{"formula": "BaInSi", "sg": "P63/mmc", "xc": "r²SCAN", "shortest In–Si bond length [Å]": 2.66, "shortest Ba–Si bond length [Å]": 3.49, "shortest Ba–In bond length [Å]": 3.52}